Compound & Symmetry & Functional & Result \\
\hline
TiTaGe2Si2 & F222 & DFT (PBEsol) & unit-cell volume 356.4 Å³; number of atoms in the cell 24 \\
InTi2C & R-3m & PET-OMat-S (machine-learned potential) & unit cell volume (hexagonal axes, Z = 3) 182.8 Å³ \\
SrNa2S2 & P-3m1 & MS0 & volume of the unit cell (5 atoms) 122.7 Å³; volume per atom 24.54 Å³ \\
InGaAl2N3P & Cm & PET-OMat-S (machine-learned potential) & conventional cell volume 229.1 Å³; number of atoms in the cell 16; volume per atom 14.32 Å³ \\
SrLaAlGeO6 & P42/mmc & DFT (r2SCAN) & unit cell volume (Z = 2) 219.8 Å³ \\
TaNiRhGa & I-4m2 & DFT (r2SCAN) & unit cell volume 112.0 Å³; number of formula units Z 2; volume per atom 14.00 Å³ \\
anatase-type ZrO2 & I41/amd & DFT-LDA & unit cell volume 164.5 Å³; number of atoms in the cell 12; volume per atom 13.71 Å³ \\
ordered Cd0.2Zn0.8Te & I-4m2 & PET-MAD-S 1.6 (machine-learned potential) & cell volume V 595.3 Å³; number of atoms in the cell 20 \\
Na2AgPuBr6 & P21/c & r²SCAN+U & cell volume (Z = 2) 596.6 Å³ \\
MnCo3Al2 & P-3m1 & DFT (PBEsol) & cell volume V 134.1 Å³; number of atoms in the cell 12; volume per atom 11.18 Å³ \\
AgCu3O2 & Cmce & r²SCAN+U & volume of the conventional unit cell 339.8 Å³; number of atoms in the cell 24; volume per atom 14.16 Å³ \\
Hg2ZnCd7S4Se6 & Cm & DFT (PBEsol) & unit cell volume 1054 Å³; number of formula units Z 2 \\
Ni4Pd3In3 & P2/m & MACE-MPA-0 (machine-learned potential) & volume of the unit cell 164.7 Å³; number of atoms in the cell 10 \\
SiSn & Cm & revTPSS & conventional cell volume 588.3 Å³; number of formula units Z 14 \\
In6PNAs2Sb2 & Cm & PET-OMat-S (machine-learned potential) & unit cell volume 681.3 Å³; number of atoms in the cell 24 \\
Cu2HgGeTe2SSe & Cm & MS-PBEl & unit cell volume (16 atoms) 403.6 Å³ \\
Cs2POF5 & I4mm & DFT-LDA & cell volume (Z = 2) 323.5 Å³ \\
Sc2Si & P-62m & DFT (r2SCAN) & conventional cell volume 183.1 Å³; number of atoms in the cell 9 \\
MnFePtCo & Imm2 & SevenNet-l3i5 (machine-learned potential) & volume of the unit cell (Z = 2) 95.93 Å³ \\
ScZrRuIr & Imm2 & r²SCAN+SOC & volume of the unit cell 135.9 Å³; number of atoms in the cell 8 \\
Sc4ZrRh5 & P4/mmm & DFT (r2SCAN) & cell volume (10 atoms) 168.2 Å³; volume per atom 16.82 Å³ \\
HfTa3Nb2Ru6 & P4mm & SevenNet-l3i5 (machine-learned potential) & cell volume 198.7 Å³; number of formula units Z 1 \\
CoNi2Cu2 & Imm2 & DFT (PBEsol) & unit-cell volume (Z = 2) 107.4 Å³ \\
Hf3Te5 & P-1 & r²SCAN+rVV10 & unit cell volume (Z = 4) 915.8 Å³ \\